Ag2CuCdCl6 (P1) was studied in r2SCAN shifted to the HSE06 gap, where its refractive index at 589 nm in a direction 28° from the a axis equals 2.39, its 589 nm refractive index for polarization 57° off the c-axis equals 1.97 and its refractive index at 589 nm for light polarized at 29° to b equals 2.33.
La2O2Te (I4/mmm) was studied in r2SCAN shifted to the HSE06 gap, where its n(E ⊥ c) at 589 nm equals 2.67 and its refractive index along the c axis at 589 nm equals 2.47.